According to PET-MAD-S 1.6 (machine-learned potential), GaHNaP (P3m1) has a unit cell volume of 69.37 Å³ and a number of formula units Z of 1.